When IrHS2 (Pnnm) is calculated with DFT-r2SCAN, the total magnetic moment is 0.00 μB per formula unit.
When WCoAs (P4/nmm) is calculated with DFT-r2SCAN, the total magnetic moment is 0.07 μB per formula unit.